DFT results

BaCaOTe (space group P63mc) / DFT-PBEsol / cell volume V 238.4 Å³ / number of formula units Z 2
Zn<sub>3</sub>Ta<sub>2</sub>O<sub>8</sub> (space group No. 64) / DFT-HSE06 / cell volume V 638.9 Å³ / number of formula units Z 4
sodium hexafluorophosphate (space group No. 148) / r2SCAN+rVV10 / cell volume V (hexagonal axes) 2172 Å³ / number of formula units Z 18 / volume per atom 15.08 Å³
Co<sub>3</sub>NiAl<sub>2</sub> (space group No. 8) / DFT-r2SCAN / cell volume V (12 atoms) 141.0 Å³
NdDyBiO<sub>4</sub>Cl (space group No. 99) / DFT-HSE06 / cell volume V (Z = 1) 139.8 Å³ / volume per atom 17.47 Å³
TlUS<sub>3</sub> (space group No. 221) / r2SCAN+rVV10 / cell volume V (Z = 1) 137.7 Å³
Tm<sub>3</sub>PbGe (space group No. 221) / DFT-PBEsol / cell volume V 155.9 Å³ / number of formula units Z 1
YTaO4 (space group P-4m2) / DFT-r2SCAN / cell volume V 68.55 Å³ / number of atoms in the cell 6
ordered In<sub>0.5</sub>Al<sub>0.5</sub>P (space group No. 115) / SevenNet-0 (machine-learned potential) / cell volume V (4 atoms) 93.81 Å³
Zr6GaO (space group R-3) / DFT-r2SCAN / cell volume V (hexagonal axes, Z = 3) 472.0 Å³
Ir<sub>5</sub>HgPb<sub>2</sub>Sn<sub>4</sub> (space group No. 164) / DFT-r2SCAN / cell volume V 255.5 Å³ / number of atoms in the cell 12
WMo<sub>2</sub>Se<sub>2</sub>Te<sub>4</sub> (space group No. 156) / rev-vdW-DF2 / cell volume V 219.7 Å³ / number of atoms in the cell 9 / volume per atom 24.41 Å³
RuAl3 (space group P63/mmc) / HSE03 / cell volume V (Z = 2) 121.0 Å³ / volume per atom 15.13 Å³
Au<sub>3</sub>CoSn<sub>3</sub> (space group No. 148) / DFT-HSE06 / cell volume V (hexagonal axes, 42 atoms) 875.0 Å³
PbSn<sub>5</sub>Se<sub>6</sub> (space group No. 12) / TM / cell volume V (24 atoms) 644.2 Å³
Nd<sub>3</sub>BiO<sub>6</sub> (space group No. 206) / DFT-r2SCAN / cell volume V (Z = 8) 1378 Å³
CaZnHgF6 (space group Imm2) / DFT-r2SCAN / cell volume V 227.7 Å³ / number of atoms in the cell 18
PdNi2 (space group P-3m1) / DFT-PBEsol / cell volume V 36.00 Å³ / number of atoms in the cell 3
Y<sub>2</sub>Sc<sub>2</sub>O<sub>4</sub>(OH)<sub>2</sub>Se (space group No. 166) / vdW-DF-cx / cell volume V (hexagonal axes) 487.1 Å³ / number of atoms in the cell 39
Sr2BiFeO6 (space group Fm-3m) / r2SCAN+U / cell volume V 533.2 Å³ / number of atoms in the cell 40
InNa<sub>3</sub>O<sub>2</sub> (space group No. 47) / DFT-r2SCAN / cell volume V 102.2 Å³ / number of formula units Z 1
fluorite-type nickel disilicide / DFT-PBE / cell volume V 161.9 Å³ / number of atoms in the cell 12 / volume per atom 13.49 Å³
rocksalt calcium telluride (space group No. 225) / r2SCAN+rVV10 / cell volume V 255.8 Å³ / number of atoms in the cell 8 / volume per atom 31.97 Å³
LiICl2 (space group R-3m) / rMS-RPBEl (remark: doubtful: it relaxed to a cell whose proportions differ from the given one's by over 8%) / cell volume V (hexagonal axes, 12 atoms) 640.6 Å³